DFT results

| compound | symmetry | case | method | remark | result |
|---|---|---|---|---|---|
| Rh$_{2}$O$_{3}$ | Pbcn, #60 | interstitial Li (Li$_\text{i}$), in the growth regime where the defect forms most readily | r2SCAN with HSE06 band edges | - | charge-state +1 formation energy (E$_{F}$ at the VB maximum) 1.50 eV; charge-state 0 formation energy (E$_{F}$ at the VB maximum) 3.98 eV |
| SrMg$_{2}$S$_{3}$ | P$\bar{3}$m1, #164 | Sr vacancy (VSr), in the growth regime where the defect forms most readily | r2SCAN with HSE06 band edges | further charges may be stable | charge-state +4 formation energy (E$_{F}$ at the VB maximum) 0.02 eV; charge-state +2 formation energy (E$_{F}$ at the VB maximum) -0.23 eV; charge-state +1 formation energy (E$_{F}$ at the VB maximum) 0.98 eV; charge-state 0 formation energy (E$_{F}$ at the VB maximum) 1.33 eV; charge-state -2 formation energy (E$_{F}$ at the VB maximum) 2.88 eV |
| Li$_{3}$SbO$_{4}$ | P2/c, #13 | N-for-O substitution (NO), Wyckoff site 4g, x = 0.28, y = 0.4, z = 0.51, growth conditions minimizing the defect's E$_{form}$ | r2SCAN with HSE06 band edges | - | charge-state +1 formation energy (E$_{F}$ at the VB maximum) 2.08 eV; charge-state 0 formation energy (E$_{F}$ at the VB maximum) 3.19 eV; charge-state -1 formation energy (E$_{F}$ at the VB maximum) 5.49 eV |
| SrCuSF | P4/nmm, #129 | Mg-for-Cu substitution (MgCu), in the growth regime where the defect forms most readily | r2SCAN with HSE06 band edges | - | charge-state +1 formation energy (E$_{F}$ at the VB maximum) 0.48 eV; charge-state -1 formation energy (E$_{F}$ at the VB maximum) 5.81 eV |